DFT results

When Li₅CrF₈ [Cmmm, no. 65] is calculated with r²SCAN+U, the distance between the nearest chromium and fluorine atoms is 1.90 angstrom and the distance between the nearest lithium and fluorine atoms is 1.92 angstrom.
When ordered GeTe₀.₅Se₀.₅ [Pmc2₁, no. 26] is calculated with GW (G0W0 from r²SCAN), the computed smallest valence-to-conduction band separation at the same k-point is 0.46 eV, the Z_VBM is 0.76, the QP weight at the CBM is 0.77, the computed band gap including spin-orbit coupling is 0.33 eV and the computed smallest same-k valence-to-conduction gap with SOC is 0.44 eV.
We ran r²SCAN+rVV10 with HSE06 band edges on a F-for-S substitution in Rb₃Ac₂BiS₆ [C2/m, no. 12] (8j site at (0.23, 0.34, 0.71)) and found that its (0/+) charge transition level above the VBM is 2.46 eV, its (0/+) charge transition level below the CBM is 1.30 eV, its (-/0) charge transition level above the VBM is 2.50 eV and its (-/0) charge transition level below the CBM is 1.26 eV.
When SrMgAl₄ [P6/mmm, no. 191] (under uniaxial strain of -1% in the [112̄0] direction) is calculated with PET-MAD-S 1.6 (machine-learned potential), the lowest q = 0 optical phonon frequency ν_opt (minus sign if imaginary) is 100.4 1/cm.
We ran r²SCAN+rVV10 on AlSiHfLaON glass (28.1 at.% Al, 5.6 at.% Si, 3.6 at.% Hf, 2.8 at.% La, 50.3 at.% O and 9.6 at.% N) (remark: a learned potential made the glass) and found that its amorphous limit of thermal conductivity (Cahill–Pohl) at 300 K is 1.3 W m-1 K-1, its Cahill minimum lattice thermal conductivity κ_min at high temperature is 1.6 W m-1 K-1, its longitudinal sound velocity is 6.89 km s⁻¹ and its shear wave speed is 3.75 km s⁻¹.
We ran r²SCAN+rVV10 on SrY₅Bi₆ [C2/m, no. 12] and found that its 4d orbital population per Y atom (occupied states) is 1.9, its 6s orbital population per Bi atom (occupied states) is 1.6, its occupied Bi 6s band center relative to the Fermi level is -10.20 eV, its 6p orbital population per Bi atom (occupied states) is 4.0 and its occupied Bi 6p band center relative to the Fermi level is -1.63 eV.
When Zr₅Al₃C [P6₃/mcm, no. 193] is calculated with DFT (r2SCAN), the average linear thermal expansion coefficient at 300 K is 6.8 ×10⁻⁶ K⁻¹, the mean coefficient of linear thermal expansion from 300 to 1000 K is 7.5 ×10⁻⁶ K⁻¹, the direction-averaged linear thermal expansivity at 300 K from a full quasi-harmonic calculation is 7.0 ×10⁻⁶ K⁻¹, the thermal expansivity due to electrons is 0.1 ×10⁻⁶ K⁻¹, the thermodynamic Gruneisen parameter (300 K) is 1.09 and the (∂P/∂T)_V at 300 K is 2.2 MPa/K.
We ran DFT (r2SCAN) on Sc₃Zr₂Fe₂ [C2/m, no. 12] and found that its average QTAIM atomic volume of Sc is 13.8 Å^3, its average QTAIM atomic volume of Zr is 23.2 Å^3 and its average QTAIM atomic volume of Fe is 26.2 Å^3.
When a KCl (100)/MgB₄ (101) junction is calculated with r²SCAN+rVV10, the work per unit area to separate the interface into two free surfaces is 0.804 J/m^2, the shortest interatomic distance across the interface is 2.42 angstrom and the interface dipole barrier is -0.643 eV.
We ran RPA@r²SCAN on ordered Sc₀.₂₅Al₀.₇₅N [Amm2, no. 38] (ordered C2 structure) and found that its total energy with respect to the Amm2-ordered phase is -0.320 meV/atom.
We ran DFT (r2SCAN) on Li₂(OH)Cl [Pnma, no. 62] and found that its mean Bader charge on lithium atoms is 0.90 e, its mean Bader charge on oxygen atoms is -1.47 e, its mean Bader charge on hydrogen atoms is 0.57 e and its mean Bader charge on chlorine atoms is -0.89 e.
When the (121) BiNbO₄ surface [Pnna, no. 52] (outermost layer O, subsurface O and 2 O) is calculated with DFT (r2SCAN), the displacement of surface oxygen atoms away from the middle of the slab is -0.34 angstrom.
We ran SCAN+rVV10 on a Co-for-Ru substitution in B2 RuAl [Pm3̄m, no. 221] (1/16 substitution) (remark: doubtful: it includes the strain energy of another functional's geometry) and found that its substitutional energy is 0.35 eV.
We ran r²SCAN+rVV10 on CsGdCl4 [P-1] and found that its enthalpy of formation is -2.61 eV/atom.
When CaTaRh₂ [P4/mmm, no. 123] is calculated with DFT (r2SCAN), the ⟨ε2^inter⟩ (800–2500 nm) is 27.
When K₂MnP₂S₆ [P2₁/c, no. 14] is calculated with r²SCAN+rVV10, the compression modulus is 22 GPa.